Simulation summary

Task: estimate the r2SCAN meta-GGA result for Cs2Al2O(AsO4)2 (P-1) (at 300 K).
Answer: lattice thermal conductivity at a crystallite size of 100 nm 1.1 W/(m·K) and ρc_v 1.69 MJ/(m³ K)